S2 Sc3 Si1 (010) surface (Immm) by DFT (r2SCAN) (remark: on (010), N next to Sc, H to Sc and Si) => barrier to splitting adsorbed NH3 in r2SCAN 1.16 eV, barrier to splitting gaseous NH3 in r2SCAN 0.21 eV, energy of NH3's fragments side by side in r2SCAN -0.17 eV, transition-state energy for splitting NH3 in r2SCAN 0.213 eV